| formula | symmetry | method | remark | result |
|---|---|---|---|---|
| Pb6HgSe3Te4 | R3m | HSE06 | - | unit cell volume (hexagonal axes, 42 atoms) 1753 Å³ |
| Si13C | I-4m2 | PBEsol | - | cell volume 516.5 Å³; number of formula units Z 2 |
| Zr3Ta5N8 | Amm2 | r²SCAN+SOC | - | cell volume V 354.2 Å³; number of atoms in the cell 32; volume per atom 11.07 Å³ |
| Hf3SnO8 | Pmmm | PET-OMAD-S (machine-learned potential) | - | unit-cell volume (Z = 1) 128.2 Å³; volume per atom 10.68 Å³ |
| Sr2MgAu | R3m | r2SCAN | - | unit cell volume (hexagonal axes) 449.3 Å³; number of atoms in the cell 12; volume per atom 37.44 Å³ |
| η-trimanganese dinitride | - | r2SCAN | - | unit cell volume 105.8 Å³; number of atoms in the cell 10; volume per atom 10.58 Å³ |
| La4In5S13 | Pbam | r²SCAN+D4 | - | unit cell volume (Z = 2) 1034 Å³ |
| ZrTiO4 (zirconium titanate) | Pnc2 | r2SCAN | - | unit cell volume 136.2 Å³; number of atoms in the cell 12; volume per atom 11.35 Å³ |
| SrCaPd8Sn4 | I422 | SevenNet-0 (machine-learned potential) | - | cell volume 572.7 Å³; number of formula units Z 2 |
| LiCuTa2O6 | R3 | HSE06 | - | conventional cell volume (hexagonal axes) 324.3 Å³; number of atoms in the cell 30 |
| KNaHfF6 | P312 | r²SCAN+SOC | - | unit cell volume 157.0 Å³; number of atoms in the cell 9 |
| Ba6Hf3TaMoTcO18 | P4mm | r2SCAN | - | cell volume V 421.8 Å³; number of atoms in the cell 30 |
| Ag2HgGeSeTe3 | P1 | PET-OMat-S (machine-learned potential) | - | unit-cell volume 254.2 Å³; number of atoms in the cell 8 |
| V7Cr | I4/mmm | HSE12s | - | cell volume V (Z = 2) 203.0 Å³ |
| BaPt2Au3 | P6/mmm | LDA | - | unit cell volume 119.1 Å³; number of formula units Z 1; volume per atom 19.86 Å³ |
| HfTaGa | Ima2 | r2SCAN | - | volume of the conventional unit cell 215.8 Å³; number of atoms in the cell 12; volume per atom 17.98 Å³ |
| Pd2GeSi | Pmc21 | PBE | - | volume of the conventional unit cell 126.6 Å³; number of atoms in the cell 8; volume per atom 15.82 Å³ |
| CaReN3 | C2/c | r2SCAN | - | volume of the conventional unit cell 619.2 Å³; number of atoms in the cell 40; volume per atom 15.48 Å³ |
| ScGa2Al2N5 | R3m | HSE06 | - | unit cell volume (hexagonal axes, 30 atoms) 346.8 Å³ |
| Cr3Au5 | Cmmm | PBEsol | not the ground state | conventional cell volume (Z = 2) 261.4 Å³ |
| SrNiBr6 | R-3 | PBEsol | - | cell volume V (hexagonal axes, Z = 3) 664.8 Å³ |
| EuMnI4 | P2/m | r²SCAN+U+rVV10 | - | unit-cell volume (Z = 1) 230.9 Å³; volume per atom 38.49 Å³ |
| Ni2GeO4 | Fd-3m | r²SCAN+U+rVV10 | - | unit cell volume (56 atoms) 555.0 Å³ |
| Cd3S2Se | C2 | r²SCAN+rVV10 | doubtful | unit cell volume 251.5 Å³; number of atoms in the cell 12; volume per atom 20.96 Å³ |